Crystal, Space group, Theory, Bulk modulus [GPa]
PtCuLa₄Ba₂O₁₀, "Cmmm, orthorhombic", r2SCAN+U, 124
CuSrPF, "P4/nmm, tetragonal", r2SCAN+rVV10, 78